First-principles data

Gd2IrAl4Ge2 (I4/mmm) | DFT (r2SCAN) | electronic density of states at the Fermi level N(EF): 0.22 per eV per atom
Tl3Bi(PO4)2 (P-3m1, trigonal) | DFT (r2SCAN) | effective mass of electrons: 1.10 m_e
C12H10CuN6O3 (P-1, triclinic) | r²SCAN+rVV10 | zz component of the Cu electric-field-gradient tensor in its principal axis system: -8.59 ×10²¹ V/m² | copper electric field gradient (EFG) asymmetry parameter: 0.31 | size of the Cu NMR quadrupolar coupling CQ: 45.7 MHz | highest ν_NQR(Cu): 23.2 MHz
IrRh2Pt (P4/mmm, tetragonal), manganese replacing rhodium (Mn_Rh), 1 in 16 | hybrid DFT (HSE06) | density of states within about 0.4 eV of the Fermi energy: 0.769 states/eV per atom | maximum atom-resolved spin moment: 4.221 μB
Se in place of As at the interface of In0.25Ga0.75As on GaAs(001), 0.78×10¹⁴ per cm² | DFT (r2SCAN) | ΔE_seg (GaAs bulk → interface): -0.14 eV | ΔE_seg (In0.25Ga0.75As bulk → interface): 0.06 eV
Sr2Co0.75Ca0.25WO6 (P-1, triclinic), substitutionally disordered alloy | hybrid DFT (HSE06) | calculated energy gap: 3.4 eV
TiW2N3 (R32, rhombohedral) | DFT (r2SCAN) | atomic volume: 10 Å³/atom
Ca2IrPdP2 (Pmc2_1, orthorhombic) | DFT (r2SCAN) | N(EF) including spin-orbit coupling: 0.59 per eV per atom